Calculated properties

With r2SCAN+rVV10, we obtain for BaMg<sub>2</sub>Sb<sub>2</sub>(0001) covered by Ge<sub>2</sub>Sb<sub>2</sub>Te<sub>5</sub>(0001) a work of separation W<sub>sep</sub> of 0.42 J/m^2, a smallest cross-interface atomic separation of 3.04 Å and an interfacial dipole energy of 0.00 eV.
Calculations on In<sub>2</sub>Si<sub>2</sub>O<sub>7</sub>(110) covered by Cr<sub>2</sub>AlC(0001) with r2SCAN+rVV10 (remark: this method failed a lab check: work of separation) yield a work of separation W<sub>sep</sub> of 2.56 J/m^2.
With r2SCAN+rVV10, we obtain for Pnma TiSi(110) on Imma Zn2SnO4(100) [spinel (110)] (remark: this method failed a lab check: work of separation) a work of separation W<sub>sep</sub> of 2.33 J/m^2.
Calculations on rhombohedral GeTe(11-20) covered by RbLuO<sub>2</sub>(10-14) with r2SCAN+rVV10 yield a work of separation W<sub>sep</sub> of 0.62 J/m^2, a smallest cross-interface atomic separation of 1.81 Å and an interfacial dipole energy of -2.30 eV.
With r2SCAN+rVV10, we obtain for K<sub>2</sub>S(111) covered by GaSe(0001) (P6<sub>3</sub>/mmc) a work of separation W<sub>sep</sub> of 0.19 J/m^2, a smallest cross-interface atomic separation of 3.32 Å and an interfacial dipole energy of 1.09 eV.
With r2SCAN+rVV10, we obtain for PtS(101) covered by PtTe(0001) (remark: this method failed a lab check: work of separation) a work of separation W<sub>sep</sub> of 0.73 J/m^2.
Calculations on Fddd Ag2SO4(011) on Fd-3m CoAl2O4(110) with r2SCAN+rVV10 yield a work of separation W<sub>sep</sub> of 1.42 J/m^2, a smallest cross-interface atomic separation of 1.90 Å and an interfacial dipole energy of -0.922 eV.
Calculations on TiSi(110) covered by YB<sub>2</sub>(10-11), lattice match 3 with r2SCAN+rVV10 yield a work of separation W<sub>sep</sub> of 2.53 J/m^2, a smallest cross-interface atomic separation of 1.99 Å and a V<sub>CPD</sub> of -1.17 eV.
With r2SCAN+rVV10, we obtain for Na<sub>2</sub>Te(111) covered by Bi<sub>2</sub>Te<sub>3</sub>(0001) a work of separation W<sub>sep</sub> of 0.24 J/m^2 and a smallest cross-interface atomic separation of 3.18 Å.
Calculations on Pm-3m SrTiO3(100) on P4mm BaTiO3(110), fit 3 with r2SCAN+rVV10 yield a work of separation W<sub>sep</sub> of 1.82 J/m^2, a smallest cross-interface atomic separation of 1.86 Å and an interfacial dipole energy of 0.313 eV.
With r2SCAN+rVV10, we obtain for CuBS<sub>2</sub>(110) covered by hexagonal MoS<sub>2</sub>(0001) a work of separation W<sub>sep</sub> of 0.272 J/m^2, a smallest cross-interface atomic separation of 3.24 Å and an interfacial dipole energy of 0.139 eV.
With r2SCAN+rVV10, we obtain for Li<sub>3</sub>PO<sub>4</sub>(101) covered by hexagonal GaN(0001)A a work of separation W<sub>sep</sub> of 1.72 J/m^2, a smallest cross-interface atomic separation of 1.88 Å and an interfacial dipole energy of 0.00 eV.
Calculations on Si(110) covered by TiPtSn(110) with r2SCAN+rVV10 yield a work of separation W<sub>sep</sub> of 2.60 J/m^2, a smallest cross-interface atomic separation of 2.42 Å and an interfacial dipole energy of -0.660 eV.
With r2SCAN+rVV10, we obtain for ZrB<sub>12</sub>(111) covered by Pt<sub>3</sub>Te<sub>4</sub>(0001) a work of separation W<sub>sep</sub> of 1.13 J/m^2, a smallest cross-interface atomic separation of 2.27 Å and a V<sub>CPD</sub> of -0.61 eV.
With r2SCAN+rVV10, we obtain for BAs(100) covered by SrS(100) a work of separation W<sub>sep</sub> of 0.787 J/m^2, a smallest cross-interface atomic separation of 1.94 Å and an interfacial dipole energy of -1.82 eV.
Calculations on P-3m1 CaMg2Bi2(0001) on C2/c Nb2O5(100) with r2SCAN+rVV10 yield a work of separation W<sub>sep</sub> of 0.86 J/m^2 and a smallest cross-interface atomic separation of 2.01 Å.